At the EAM (force field) level, tetragonal intermetallic Pd2Pt3Ni2 (space group I4mm) shows a bulk modulus of 215 GPa.